Computed values

PtSbP (space group P21/c, monoclinic); r2SCAN; energy above the ground-state hull: 104 meV per atom; energy of cohesion: 4.43 eV/atom; DOS at EF: 0.08 per eV per atom; band-structure Sommerfeld coefficient γ_band: 0.57 mJ/(mol K²); mass density: 9.74 g/cm^3; DFT+SOC formation energy: -0.552 eV/atom
BaNi (space group P63/mmc, hexagonal); r²SCAN+rVV10; energy above the ground-state hull: 39 meV per atom; energy of cohesion: 3.53 eV/atom; DOS at EF: 0.67 per eV per atom; band-structure Sommerfeld coefficient γ_band: 3.16 mJ/(mol K²); mass density: 5.10 g/cm^3
Ba2Au4Zn3In (space group P-4m2, tetragonal); r2SCAN; energy above the ground-state hull: 21 meV per atom; energy of cohesion: 3.02 eV/atom; DOS at EF: 0.45 per eV per atom; band-structure Sommerfeld coefficient γ_band: 10.5 mJ/(mol K²); mass density: 9.67 g/cm^3; DFT+SOC formation energy: -0.570 eV/atom
Cs3TlCr2Br9 (space group P-3m1, trigonal); r²SCAN+U+rVV10; energy above the ground-state hull: 45 meV per atom; DOS at EF: 0.07 per eV per atom; band-structure Sommerfeld coefficient γ_band: 2.6 mJ/(mol K²); mass density: 4.78 g/cm^3; DFT+SOC formation energy: -1.401 eV/atom
PrNiIn4 (space group Cmcm); r2SCAN; energy above the ground-state hull: 0.0 meV per atom; DOS at EF: 0.37 per eV per atom; band-structure Sommerfeld coefficient γ_band: 5.22 mJ/(mol K²); mass density: 8.07 g/cm^3
Cs2Cu2PuO6 (space group C2/m, monoclinic); r²SCAN+U; energy above the ground-state hull: 135 meV per atom; DOS at EF: 0.04 per eV per atom; band-structure Sommerfeld coefficient γ_band: 1.1 mJ/(mol K²); mass density: 6.18 g/cm^3; DFT+SOC formation energy: -1.831 eV/atom
AgAuF2 (space group R-3m); r2SCAN; energy above the ground-state hull: 99 meV per atom; energy of cohesion: 2.95 eV/atom; DOS at EF: 0.15 per eV per atom; band-structure Sommerfeld coefficient γ_band: 1.44 mJ/(mol K²); mass density: 9.27 g/cm^3; DFT+SOC formation energy: -0.925 eV/atom
Cu2FeSe4 (space group Imma, orthorhombic); r2SCAN; energy above the ground-state hull: 86 meV per atom; energy of cohesion: 3.42 eV/atom; DOS at EF: 0.45 per eV per atom; band-structure Sommerfeld coefficient γ_band: 7.42 mJ/(mol K²); mass density: 5.99 g/cm^3
Nb3NiRu2 (space group Cmmm); r2SCAN; energy above the ground-state hull: 83 meV per atom; energy of cohesion: 6.30 eV/atom; DOS at EF: 0.50 per eV per atom; band-structure Sommerfeld coefficient γ_band: 7.08 mJ/(mol K²); mass density: 9.76 g/cm^3
YMg2Pd4Al (space group R-3m, rhombohedral); r2SCAN; energy above the ground-state hull: 47 meV per atom; energy of cohesion: 4.23 eV/atom; DOS at EF: 0.37 per eV per atom; band-structure Sommerfeld coefficient γ_band: 6.88 mJ/(mol K²); mass density: 7.24 g/cm^3
SrMgIn2 (space group Pnma, orthorhombic); r2SCAN; energy above the ground-state hull: 25 meV per atom; energy of cohesion: 2.52 eV/atom; DOS at EF: 0.31 per eV per atom; band-structure Sommerfeld coefficient γ_band: 2.92 mJ/(mol K²); mass density: 5.08 g/cm^3
SrRhSi (space group P4/nmm, tetragonal); r²SCAN+rVV10; energy above the ground-state hull: 0.0 meV per atom; energy of cohesion: 5.03 eV/atom; DOS at EF: 0.43 per eV per atom; band-structure Sommerfeld coefficient γ_band: 3.03 mJ/(mol K²); mass density: 4.98 g/cm^3
CaTi2Ga4 (space group I4/mmm); r2SCAN; energy above the ground-state hull: 62 meV per atom; energy of cohesion: 3.76 eV/atom; DOS at EF: 0.53 per eV per atom; band-structure Sommerfeld coefficient γ_band: 8.82 mJ/(mol K²); mass density: 5.49 g/cm^3
Ca5ScAg6 (space group Cmmm, orthorhombic); r2SCAN; energy above the ground-state hull: 40 meV per atom; energy of cohesion: 2.90 eV/atom; DOS at EF: 0.76 per eV per atom; band-structure Sommerfeld coefficient γ_band: 21.4 mJ/(mol K²); mass density: 5.14 g/cm^3
Mg4In3Bi (space group Pmma, orthorhombic); r2SCAN; energy above the ground-state hull: 98 meV per atom; energy of cohesion: 2.13 eV/atom; DOS at EF: 0.41 per eV per atom; band-structure Sommerfeld coefficient γ_band: 7.76 mJ/(mol K²); mass density: 5.65 g/cm^3; DFT+SOC formation energy: -0.083 eV/atom
Ca2La (space group Cmcm, orthorhombic); r2SCAN; energy above the ground-state hull: 16 meV per atom; energy of cohesion: 2.68 eV/atom; DOS at EF: 0.78 per eV per atom; band-structure Sommerfeld coefficient γ_band: 5.55 mJ/(mol K²); mass density: 2.94 g/cm^3
MnRh5B2 (space group Immm, orthorhombic); r2SCAN; energy above the ground-state hull: 28 meV per atom; energy of cohesion: 5.69 eV/atom; DOS at EF: 0.68 per eV per atom; band-structure Sommerfeld coefficient γ_band: 12.88 mJ/(mol K²); mass density: 10 g/cm^3
SrGe2As2 (space group R-3m, rhombohedral); r²SCAN+rVV10; energy above the ground-state hull: 113 meV per atom; energy of cohesion: 3.72 eV/atom; DOS at EF: 0.015 per eV per atom; band-structure Sommerfeld coefficient γ_band: 0.15 mJ/(mol K²); mass density: 5.37 g/cm^3
Sc3Mg3PdGe2 (space group P-62m, hexagonal); r2SCAN; energy above the ground-state hull: 0.0 meV per atom; energy of cohesion: 3.95 eV/atom; DOS at EF: 0.25 per eV per atom; band-structure Sommerfeld coefficient γ_band: 5.22 mJ/(mol K²); mass density: 4.41 g/cm^3
Sc6Sb2As3Te (space group C2/m, monoclinic); r2SCAN; energy above the ground-state hull: 21 meV per atom; energy of cohesion: 4.75 eV/atom; DOS at EF: 0.23 per eV per atom; band-structure Sommerfeld coefficient γ_band: 6.6 mJ/(mol K²); mass density: 5.24 g/cm^3; DFT+SOC formation energy: -1.405 eV/atom
SrZnSi (space group P63/mmc, hexagonal); r2SCAN; energy above the ground-state hull: 0.0 meV per atom; energy of cohesion: 3.16 eV/atom; DOS at EF: 0.17 per eV per atom; band-structure Sommerfeld coefficient γ_band: 1.23 mJ/(mol K²); mass density: 4.21 g/cm^3 [measured: density = 4.13 g/cm³ (Ni2In type, direct density measurement)]
La6Bi2ON (space group Fm-3m, cubic); r²SCAN+rVV10; energy above the ground-state hull: 77 meV per atom; energy of cohesion: 5.27 eV/atom; DOS at EF: 0.89 per eV per atom; band-structure Sommerfeld coefficient γ_band: 21.0 mJ/(mol K²); mass density: 8.17 g/cm^3; DFT+SOC formation energy: -1.441 eV/atom
Ca3Zn2Ge4 (space group C2/m); r2SCAN; energy above the ground-state hull: 47 meV per atom; energy of cohesion: 3.30 eV/atom; DOS at EF: 0.17 per eV per atom; band-structure Sommerfeld coefficient γ_band: 3.69 mJ/(mol K²); mass density: 4.72 g/cm^3
PbFeO3 (space group R-3, rhombohedral); r²SCAN+U; energy above the ground-state hull: 144 meV per atom; DOS at EF: 0.17 per eV per atom; band-structure Sommerfeld coefficient γ_band: 2.05 mJ/(mol K²); mass density: 7.98 g/cm^3; DFT+SOC formation energy: -1.249 eV/atom